DFT results

| Crystal | Space group | System | Functional | Result |
|---|---|---|---|---|
| AgZnNiF6 | C2/c | (10-2) surface, ending in F over 2 F, F, AgZnNi and 2 F | r2SCAN+U | empty surface states below conduction bottom 0.50 eV; tensile surface stress averaged over directions 0.5 N/m |
| B2NAs | P-4m2 | at 7.5 GPa | DFT-PBEsol | lowest optical phonon at the zone centre (negative if imaginary) 301.4 cm⁻¹ |
| SrCa4Au5 | P4/mmm, #123 | - | DFT-r2SCAN | resistivity times mean free path along worst axis 11.9 ×10⁻¹⁶ Ω m² |
| BaCa2Al | P4mm | - | DFT-r2SCAN | permittivity at 633 nm (ε1) -8.3; permittivity at 633 nm (ε2) 7.3 |